Computed values

Heusler-type Mn3Si was studied in DFT-r2SCAN, where its average on-site harmonic force constant for manganese equals 201 N/m and its average on-site harmonic force constant for silicon equals 132 N/m.

Within HSE06+SOC, holes in C2H8NNaO6P2 (P-1) is found to have a Seebeck coefficient at 600 K and a carrier concentration of 1e+18 cm⁻³ of 728 uV/K, a Seebeck coefficient at 600 K and a carrier concentration of 1e+19 cm⁻³ of 530 uV/K, a Seebeck coefficient at 600 K and a carrier concentration of 1e+20 cm⁻³ of 332 uV/K and a Seebeck coefficient at 600 K and a carrier concentration of 1e+21 cm⁻³ of 139 uV/K.

tetragonal NaBiWTeO8 (I-4) was studied in r2SCAN shifted to the HSE06 gap, where its real part of the refractive index at 589 nm with the electric field perpendicular to c equals 2.17 and its refractive index along the c axis at 589 nm equals 2.14.

Within HSE06+SOC, hexagonal ThRh2 (P6_3/mmc) is found to have an intrinsic a-axis conductivity normalised by the relaxation time τ at 300 K of 84 ×10¹⁸ per Ω m s, an intrinsic a-axis conductivity normalised by the relaxation time τ at 600 K of 88 ×10¹⁸ per Ω m s, an intrinsic a-axis conductivity normalised by the relaxation time τ at 900 K of 94 ×10¹⁸ per Ω m s, an undoped electrical conductivity over relaxation time along the c axis at 300 K of 55 ×10¹⁸ per Ω m s, an undoped electrical conductivity over relaxation time along the c axis at 600 K of 60 ×10¹⁸ per Ω m s and an undoped electrical conductivity over relaxation time along the c axis at 900 K of 67 ×10¹⁸ per Ω m s.

Within MACE-MPA-0 (machine-learned potential), rhombohedral CsRuO3 (R-3m) is found to have a mean atomic volume of 17.9 A^3/atom.

tetragonal LuIn2Sn (P4/mmm) was studied in DFT-r2SCAN, where its hyperbolic spectral bandwidth Δ(ħω) equals 0.00 eV and its absorptive part ε2 of the interband dielectric function averaged from 800 to 2500 nm equals 49.

Within DFT-r2SCAN, tetragonal HfAgZn (P4/nmm) is found to have an average volume of hafnium atoms by Bader partitioning of 18.5 Å^3, an average volume of silver atoms by Bader partitioning of 17.9 Å^3 and an average volume of zinc atoms by Bader partitioning of 16.3 Å^3.

rhombohedral ordered CdTe0.5S0.5 (R3m) was studied in r2SCAN+rVV10, where its vibrational free energy at 50 K equals 23 meV atom⁻¹, its vibrational free energy at 100 K equals 15 meV atom⁻¹, its vibrational free energy at 200 K equals -13 meV atom⁻¹, its vibrational free energy at 298 K equals -52 meV atom⁻¹, its vibrational free energy at 600 K equals -215 meV atom⁻¹ and its vibrational free energy at 1000 K equals -492 meV atom⁻¹.

Within DFT-r2SCAN, hexagonal La10RuAl3 (P6_3/mmc) is found to have a m(Ru) of 0.03 μB.

tetragonal Fr2NaBiH2F4 (I4/mmm) was studied in PET-MAD-S 1.6 (machine-learned potential), where its lowest q = 0 optical phonon frequency ν_opt (minus sign if imaginary) equals 70.17 1/cm.

trigonal InAl3SbAs3 (P3m1) ((10-10) in-plane biaxial strain of -1.5%) was studied in PET-OMat-S (machine-learned potential), where its E_strain equals 4.326 meV atom⁻¹ and its average in-plane normal stress (+ tensile, − compressive) equals -1.752 GPa.

Free carriers (electrons) in hexagonal RbZnBe3F9 (P-6c2) was studied in HSE06+SOC, where its maximum power factor divided by relaxation time at 300 K equals 3.2 ×10¹⁰ W/(m K² s) and its maximum power factor divided by relaxation time at 900 K equals 18 ×10¹⁰ W/(m K² s).

tetragonal Cr8Ir (I4/mmm) was studied in DFT-PBEsol, where its ΔHf equals 0.03 eV/atom.

Pd3CuAu12 (P4/mmm) was studied in DFT-r2SCAN, where its D(EF) with spin-orbit interaction equals 0.35 per eV per atom.

Within DFT-r2SCAN, monoclinic ordered Sc0.125Al0.875N (Pm) is found to have a ΔHf of -1.60 eV/atom.

monoclinic Zn2Ge2As3P (C2) was studied in DFT-HSE06, where its calculated minimum vertical gap between the valence and conduction bands equals 1.35 eV.

Within r2SCAN+rVV10, monoclinic C5H5BrN2 (P2_1/c) is found to have a 2p-projected electron count per C site in the occupied bands of 2.7, a mean energy of the filled carbon 2p states measured from the valence band edge of -5.39 eV, a 1s-projected electron count per H site in the occupied bands of 0.6, a mean energy of the filled hydrogen 1s states measured from the valence band edge of -6.70 eV, a 2p-projected electron count per N site in the occupied bands of 3.9 and a mean energy of the filled nitrogen 2p states measured from the valence band edge of -4.66 eV.

Within DFT-HSE06, geikielite (MgTiO3) is found to have a calculated minimum vertical gap between the valence and conduction bands of 5.40 eV. Experiment gives MgTiO3 (R-3) a band gap of 3.7 eV (geikielite).

Within DFT-r2SCAN, tetragonal CuGaSiSe4 (I-4) is found to have a ΔHf of -0.55 eV/atom.

Within r2SCAN+rVV10 with HSE06 band edges, Cl on S's site in BS2 (P21/c) (site 4e at 0.24 0.03 0.27, in the growth that favours it most) is found to have an E_f(q = +1, EF = E_VBM) of 1.03 eV, an E_f(q = 0, EF = E_VBM) of 1.91 eV and an E_f(q = -1, EF = E_VBM) of 3.57 eV.

Within PBEsol+U, orthorhombic perovskite TbFeO3 (remark: without LO-TO splitting) is found to have a highest Γ-point phonon frequency of 626 1/cm.

tetragonal Co9Si4 (I4/mcm) was studied in DFT-r2SCAN (remark: the magnetic order is undecided), where its maximum local moment m_max equals 1.64 μB, its net magnetization equals 0.65 T, its absolute DOS spin polarization at EF equals 28 % and its energy advantage of parallel spin alignment over the best alternative arrangement equals 2 meV per magnetic atom.

Within DFT-r2SCAN, orthorhombic GaCmO3 (Pnma) is found to have a calculated minimum vertical gap between the valence and conduction bands of 3.57 eV.

Within DFT-r2SCAN, cubic Be2C (Fm-3m) (evaluated at temperature T = 600 K) is found to have a Λ_median of heat-carrying phonons of 16 nm, a v_median of heat-carrying phonons of 7.9 km/s and a median τ of heat-carrying phonons of 1.9 ps.

Within DFT-r2SCAN, Y2Mn12P7 (P-6) is found to have an Y 4d PDOS at EF (states/eV/Y atom) of 0.48, a Mn 3d PDOS at EF (states/eV/Mn atom) of 0.68 and a P 3p PDOS at EF (states/eV/P atom) of 0.10.

tetragonal MgMnNi2C (P4/mmm) was studied in DFT-r2SCAN, where its 3d-projected electron count per Mn site in the occupied bands equals 5.7, its occupied Mn 3d band center relative to the Fermi level equals -2.91 eV, its 3d-projected electron count per Ni site in the occupied bands equals 8.8, its occupied Ni 3d band center relative to the Fermi level equals -2.09 eV, its 2p-projected electron count per C site in the occupied bands equals 3.6 and its occupied C 2p band center relative to the Fermi level equals -5.30 eV.

Within r2SCAN+rVV10, monoclinic Rb6Br5 (C2/m) is found to have an average Bader charge of Rb of 0.79 e and an average Bader charge of Br of -0.86 e.

Within DFT-r2SCAN, monoclinic Ba8PdAs2 (C2/m) is found to have a 4p-projected electron count per As site in the occupied bands of 5.0 and an occupied As 4p band center relative to the Fermi level of -2.13 eV.

monoclinic Sc2Fe3Si4 (P2_1/c) was studied in DFT-r2SCAN, where its electric field gradient (EFG) Vzz at scandium nuclei equals -2.25 ×10²¹ V/m², its asymmetry parameter of the electric field gradient at Sc equals 0.82, its magnitude of the Sc quadrupole coupling constant equals 12.0 MHz and its highest ν_NQR(Sc) equals 2.38 MHz.

Within DFT-HSE06, a (001) slab of triclinic C22H18CuLu2N2O18 (P-1) (outermost layer H (out of HO), subsurface O (out of HO) and CO, from the bulk band edges) is found to have a surface ionisation energy of 7.66 eV.

Au8Sn2Si (C2/m) was studied in DFT-r2SCAN, where its Au–Si nearest-neighbor distance equals 2.49 Å and its Au–Sn nearest-neighbor distance equals 2.74 Å.

hexagonal SrRhZn (P-6m2) was studied in vdW-DF, where its lowest q = 0 optical phonon frequency ν_opt (minus sign if imaginary) equals 101.0 1/cm.